Calculated properties

crystal & symmetry & case & method & remark & result \\
\hline
MgCd$_4$Te$_5$ & I$\bar{4}$m2, No. 119 & electrons & HSE06 + SOC & - & thermopower at 900 K for a doping level of 1e+18 cm⁻³ -372 μV/K; thermopower at 900 K for a doping level of 1e+19 cm⁻³ -187 μV/K; thermopower at 900 K for a doping level of 1e+20 cm⁻³ -60 μV/K \\
RbErS$_2$ & R$\bar{3}$m, No. 166 & electrons & r2SCAN + SOC & - & thermopower at 900 K for a doping level of 1e+18 cm⁻³ -674 μV/K; thermopower at 900 K for a doping level of 1e+19 cm⁻³ -476 μV/K; thermopower at 900 K for a doping level of 1e+20 cm⁻³ -282 μV/K; thermopower at 900 K for a doping level of 1e+21 cm⁻³ -114 μV/K \\
SrCaS$_2$ & R$\bar{3}$m, No. 166 & holes & r2SCAN + SOC & - & thermopower at 900 K for a doping level of 1e+18 cm⁻³ 721 μV/K; thermopower at 900 K for a doping level of 1e+19 cm⁻³ 523 μV/K; thermopower at 900 K for a doping level of 1e+20 cm⁻³ 329 μV/K; thermopower at 900 K for a doping level of 1e+21 cm⁻³ 157 μV/K \\
BaSrCaSeO$_6$ & F$\bar{4}$3m, No. 216 & holes & HSE06 + SOC & - & thermopower at 900 K for a doping level of 1e+18 cm⁻³ 853 μV/K; thermopower at 900 K for a doping level of 1e+19 cm⁻³ 654 μV/K; thermopower at 900 K for a doping level of 1e+20 cm⁻³ 456 μV/K; thermopower at 900 K for a doping level of 1e+21 cm⁻³ 258 μV/K \\
TmAgSn & P6$_3$mc, No. 186 & holes & HSE06 hybrid DFT & - & thermopower at 900 K for a doping level of 1e+18 cm⁻³ -28 μV/K; thermopower at 900 K for a doping level of 1e+19 cm⁻³ -28 μV/K; thermopower at 900 K for a doping level of 1e+20 cm⁻³ -27 μV/K; thermopower at 900 K for a doping level of 1e+21 cm⁻³ 10 μV/K \\
K2NaInAs2 & Ibam & holes & HSE06 + SOC & - & thermopower at 900 K for a doping level of 1e+18 cm⁻³ 697 μV/K; thermopower at 900 K for a doping level of 1e+19 cm⁻³ 501 μV/K; thermopower at 900 K for a doping level of 1e+20 cm⁻³ 305 μV/K; thermopower at 900 K for a doping level of 1e+21 cm⁻³ 129 μV/K \\
KNa$_2$AuO$_2$ & Pnnm, No. 58 & holes & HSE06 + SOC & The holes are so heavy that they may hop rather than move in bands, which the calculation assumes & thermopower at 900 K for a doping level of 1e+18 cm⁻³ 860 μV/K; thermopower at 900 K for a doping level of 1e+19 cm⁻³ 661 μV/K; thermopower at 900 K for a doping level of 1e+20 cm⁻³ 463 μV/K; thermopower at 900 K for a doping level of 1e+21 cm⁻³ 264 μV/K \\
CaP$_2$ & P2$_1$/c, No. 14 & electrons & HSE06 + SOC & - & thermopower at 900 K for a doping level of 1e+18 cm⁻³ -712 μV/K; thermopower at 900 K for a doping level of 1e+19 cm⁻³ -515 μV/K; thermopower at 900 K for a doping level of 1e+20 cm⁻³ -320 μV/K; thermopower at 900 K for a doping level of 1e+21 cm⁻³ -145 μV/K \\
Li$_4$NH & I4$_1$/a, No. 88 & holes & HSE06 + SOC & - & thermopower at 900 K for a doping level of 1e+18 cm⁻³ 852 μV/K; thermopower at 900 K for a doping level of 1e+19 cm⁻³ 654 μV/K; thermopower at 900 K for a doping level of 1e+20 cm⁻³ 455 μV/K; thermopower at 900 K for a doping level of 1e+21 cm⁻³ 258 μV/K \\
ScTaS4 & P2/m & holes & r2SCAN + SOC & The undoped crystal's own electrons and holes change the coefficient by 10 μV/K or more up to 10¹⁸ per cm³ at 300 K, up to 10¹⁹ at 600 K and up to 10²⁰ at 900 K, and the second set's often at heavier doping and lower temperature too. Those values, of which some even have their sign reversed, hang on the gap, and on giving electrons and holes the same relaxation time. r2SCAN usually makes a gap too narrow. HSE06 gives these bands a gap of 0.70 eV & thermopower at 900 K for a doping level of 1e+18 cm⁻³ -47 μV/K; thermopower at 900 K for a doping level of 1e+19 cm⁻³ -7 μV/K; thermopower at 900 K for a doping level of 1e+20 cm⁻³ 211 μV/K; thermopower at 900 K for a doping level of 1e+21 cm⁻³ 127 μV/K \\
InSnF3 & Cm & electrons & r2SCAN + SOC & - & thermopower at 900 K for a doping level of 1e+18 cm⁻³ -743 μV/K; thermopower at 900 K for a doping level of 1e+19 cm⁻³ -545 μV/K; thermopower at 900 K for a doping level of 1e+20 cm⁻³ -348 μV/K; thermopower at 900 K for a doping level of 1e+21 cm⁻³ -161 μV/K \\
CdIn$_4$P$_4$Se & R3m, No. 160 & electrons & HSE06 + SOC & - & thermopower at 900 K for a doping level of 1e+18 cm⁻³ -341 μV/K; thermopower at 900 K for a doping level of 1e+19 cm⁻³ -162 μV/K \\
CuTe$_2$Br & P2$_1$/c, No. 14 & electrons & r2SCAN + SOC & The undoped crystal's own electrons and holes change the coefficient by 10 μV/K or more up to 10¹⁸ per cm³ at 600 K and up to 10¹⁹ at 900 K, and the second set's often at heavier doping and lower temperature too. Those values hang on the gap, and on giving electrons and holes the same relaxation time. r2SCAN usually makes a gap too narrow. HSE06 gives these bands a gap of 1.25 eV & thermopower at 900 K for a doping level of 1e+18 cm⁻³ -255 μV/K; thermopower at 900 K for a doping level of 1e+19 cm⁻³ -372 μV/K; thermopower at 900 K for a doping level of 1e+20 cm⁻³ -282 μV/K; thermopower at 900 K for a doping level of 1e+21 cm⁻³ -113 μV/K \\
GaAlSb2 & P-4m2 & holes & HSE06 + SOC & - & thermopower at 900 K for a doping level of 1e+18 cm⁻³ 519 μV/K; thermopower at 900 K for a doping level of 1e+19 cm⁻³ 374 μV/K; thermopower at 900 K for a doping level of 1e+20 cm⁻³ 193 μV/K; thermopower at 900 K for a doping level of 1e+21 cm⁻³ 78 μV/K \\
TlHgCl3 & Pnma & electrons & HSE06 + SOC & - & thermopower at 900 K for a doping level of 1e+18 cm⁻³ -668 μV/K; thermopower at 900 K for a doping level of 1e+19 cm⁻³ -470 μV/K; thermopower at 900 K for a doping level of 1e+20 cm⁻³ -273 μV/K; thermopower at 900 K for a doping level of 1e+21 cm⁻³ -90 μV/K \\
Li$_4$TaNb$_3$O$_{12}$ & R3, No. 146 & electrons & HSE06 + SOC & - & thermopower at 900 K for a doping level of 1e+18 cm⁻³ -828 μV/K; thermopower at 900 K for a doping level of 1e+19 cm⁻³ -629 μV/K; thermopower at 900 K for a doping level of 1e+20 cm⁻³ -431 μV/K; thermopower at 900 K for a doping level of 1e+21 cm⁻³ -233 μV/K \\
Na$_2$Pd(SeO$_4$)$_2$ & P$\bar{1}$, No. 2 & electrons & r2SCAN + SOC & The electrons are so heavy that they may hop rather than move in bands, which the calculation assumes & thermopower at 900 K for a doping level of 1e+18 cm⁻³ -806 μV/K; thermopower at 900 K for a doping level of 1e+19 cm⁻³ -607 μV/K; thermopower at 900 K for a doping level of 1e+20 cm⁻³ -408 μV/K; thermopower at 900 K for a doping level of 1e+21 cm⁻³ -205 μV/K \\
KSbO$_2$ & C2/c, No. 15 & electrons & r2SCAN + SOC & - & thermopower at 900 K for a doping level of 1e+18 cm⁻³ -582 μV/K; thermopower at 900 K for a doping level of 1e+19 cm⁻³ -385 μV/K; thermopower at 900 K for a doping level of 1e+20 cm⁻³ -196 μV/K; thermopower at 900 K for a doping level of 1e+21 cm⁻³ -61 μV/K \\
Sc2Se3 & Fddd & holes & r2SCAN + SOC & The undoped crystal's own electrons and holes change the coefficient by 10 μV/K or more up to 10¹⁸ per cm³ at 900 K, and the second set's often at heavier doping and lower temperature too. Those values hang on the gap, and on giving electrons and holes the same relaxation time. r2SCAN usually makes a gap too narrow. HSE06 gives these bands a gap of 1.30 eV & thermopower at 900 K for a doping level of 1e+18 cm⁻³ 320 μV/K; thermopower at 900 K for a doping level of 1e+19 cm⁻³ 394 μV/K; thermopower at 900 K for a doping level of 1e+20 cm⁻³ 210 μV/K; thermopower at 900 K for a doping level of 1e+21 cm⁻³ 72 μV/K \\
SrCa(O$_2$)$_2$ & C2/m, No. 12 & electrons & r2SCAN + SOC & - & thermopower at 900 K for a doping level of 1e+18 cm⁻³ -744 μV/K; thermopower at 900 K for a doping level of 1e+19 cm⁻³ -546 μV/K; thermopower at 900 K for a doping level of 1e+20 cm⁻³ -347 μV/K; thermopower at 900 K for a doping level of 1e+21 cm⁻³ -153 μV/K \\
AgIn$_3$Sb$_2$Te$_2$ & P$\bar{4}$m2, No. 115 & electrons & HSE06 + SOC & - & thermopower at 900 K for a doping level of 1e+18 cm⁻³ -161 μV/K; thermopower at 900 K for a doping level of 1e+19 cm⁻³ -140 μV/K \\
Ir3Ge7 & Im-3m & holes & r2SCAN + SOC & The undoped crystal's own electrons and holes change the coefficient by 10 μV/K or more up to 10²¹ per cm³ at 300 K, up to 10²¹ at 600 K and up to 10²¹ at 900 K, and the second set's often at heavier doping and lower temperature too. Those values hang on the overlap, and on giving electrons and holes the same relaxation time. HSE06 gives these bands no gap & thermopower at 900 K for a doping level of 1e+18 cm⁻³ 33 μV/K; thermopower at 900 K for a doping level of 1e+19 cm⁻³ 33 μV/K; thermopower at 900 K for a doping level of 1e+20 cm⁻³ 36 μV/K; thermopower at 900 K for a doping level of 1e+21 cm⁻³ 44 μV/K \\
Ag$_4$HgGe$_2$S$_7$ & Cc, No. 9 & holes & r2SCAN + SOC & The undoped crystal's own electrons and holes change the coefficient by 10 μV/K or more up to 10¹⁹ per cm³ at 900 K, and the second set's often at heavier doping and lower temperature too. Those values, of which some even have their sign reversed, hang on the gap, and on giving electrons and holes the same relaxation time. r2SCAN usually makes a gap too narrow. HSE06 gives these bands a gap of 1.62 eV & thermopower at 900 K for a doping level of 1e+18 cm⁻³ -6 μV/K; thermopower at 900 K for a doping level of 1e+19 cm⁻³ 494 μV/K; thermopower at 900 K for a doping level of 1e+20 cm⁻³ 312 μV/K; thermopower at 900 K for a doping level of 1e+21 cm⁻³ 122 μV/K \\
RbAsF$_6$ & R$\bar{3}$, No. 148 & electrons & HSE06 + SOC & - & thermopower at 900 K for a doping level of 1e+18 cm⁻³ -610 μV/K; thermopower at 900 K for a doping level of 1e+19 cm⁻³ -412 μV/K; thermopower at 900 K for a doping level of 1e+20 cm⁻³ -221 μV/K; thermopower at 900 K for a doping level of 1e+21 cm⁻³ -71 μV/K \\